Computed values

Ac2O2Te (I4/mmm, No. 139), temperature: 300, carriers: holes, doping: 19
functional: r²SCAN
hole mobility μh at 300 K along the second-highest-mobility axis (AMSET): 27 cm2/V·s
relative contribution of polar optical phonons to hole scattering in the pure crystal at 300 K: 95 %
μh (p = 10¹⁹ cm⁻³, 300 K, AMSET): 32 cm2/V·s
electrical conductivity σ computed with AMSET for 10¹⁹ cm⁻³ hole doping at 300 K: 51 S/cm
p-type zT_max at 300 K for an assumed κ_lat: 0.19
hole deformation potential: 4.9 eV

LaCuOS (P4/nmm), temperature: 300, carriers: holes, doping: 19
functional: r²SCAN
hole mobility μh at 300 K along the second-highest-mobility axis (AMSET): 13 cm2/V·s
relative contribution of polar optical phonons to hole scattering in the pure crystal at 300 K: 97 %
inverse hole lifetime due to polar phonons in the impurity-free crystal at 300 K: 134.8 per ps
μh (p = 10¹⁹ cm⁻³, 300 K, AMSET): 13 cm2/V·s
electrical conductivity σ computed with AMSET for 10¹⁹ cm⁻³ hole doping at 300 K: 20 S/cm
p-type zT_max at 300 K for an assumed κ_lat: 0.37